Computed values

When monoclinic SnNbO₃ (C2/c) is calculated with r²SCAN+rVV10, the formation energy is -2.26 eV atom⁻¹.
When cubic ordered Ta₀.₅Nb₀.₅Re (Fm-3m) is calculated with r²SCAN, the mean imaginary relative permittivity ε″ due to interband transitions in the 800–2500 nm range is 23.5, the average C_abs/V of a small sphere in water (λ = 700–1350 nm) is 1.9 μm² per μm³ and the average C_abs/V of a small sphere in water (λ = 400–700 nm) is 9.4 μm² per μm³.
When orthorhombic Rb₄K₃O₂I₃ (Immm) is calculated with r²SCAN+rVV10, the energy spacing of the two uppermost valence bands is 0.03 eV.
When tetragonal PdAl₄Si (I4₁/amd) is calculated with r²SCAN, the Pd 4d partial density of states at the Fermi level per eV per Pd atom is 0.11, the Al 3p partial density of states at the Fermi level per eV per Al atom is 0.16 and the Si 3p partial density of states at the Fermi level per eV per Si atom is 0.20.
When orthorhombic Ag₅Sb (Cmmm) is calculated with r²SCAN, the product of resistivity and electron mean free path along the least favourable axis is 15.0 ×10⁻¹⁶ Ω m².
We ran r²SCAN+rVV10 shifted to the HSE06 gap on AgTeSe (P1) and found that its calculated onset–gap separation (E_onset − E_gap) is 0.16 eV, its direct-transition absorption onset at α = 10 × 10⁴ cm⁻¹ is 1.57 eV, its direct contribution to the absorption coefficient at 589 nm is 22 per μm and its theoretical maximum power conversion efficiency of a 0.5 μm thick solar cell from direct absorption is 22.1 %.
When Sr2Pd6CuGe (C2/m) is calculated with r²SCAN, the principal EFG component Vzz at the Sr site is 0.66 ×10²¹ V/m², the Sr quadrupolar asymmetry parameter ηQ is 0.23, the Sr quadrupolar coupling constant CQ (absolute value) is 4.87 MHz, the highest pure quadrupole resonance frequency of strontium is 0.807 MHz, the principal EFG component Vzz at the Cu site is -4.19 ×10²¹ V/m² and the Cu quadrupolar asymmetry parameter ηQ is 0.31.
When 6R-TaSe₂ (+1% biaxial strain in the (0001) plane, other dimensions held) is calculated with r²SCAN+D3(BJ), the density of states within about 0.2 eV of the Fermi energy is 0.616 states/eV per atom, the strain energy per atom is 2.793 meV/atom and the average of the two in-plane principal stresses (tension taken as positive) is 1.978 GPa.
When orthorhombic Ca(ClO₂)₂ (Ccce) (at 300 K) is calculated with r²SCAN+rVV10, the frequency at which the normalised accumulated lattice thermal conductivity reaches 50% is 70 cm⁻¹ and the frequency at which the normalised accumulated lattice thermal conductivity reaches 90% is 200 cm⁻¹.
When orthorhombic GdNi₄Ge (Cmmm) is calculated with MACE-MPA-0 (machine-learned potential), the B0 is 150 GPa.
When triclinic C₁₃H₁₇NO₃S₃ (P-1) is calculated with r²SCAN with spin–orbit coupling, the VB spin splitting is 0.00 meV, the valence-band spin-splitting coefficient α is 0.00 eV Å, the CB spin splitting is 0.00 meV and the linear spin-splitting coefficient of the conduction band is 0.00 eV Å.
We ran r²SCAN+rVV10 with HSE06 band edges on a CaFI/Mo₀.₂₅W₀.₇₅Se₂ heterobilayer (remark: this method failed a lab check: barrier for holes) and found that its Ev(bottom layer) - Ev(top layer) is 1.70 eV.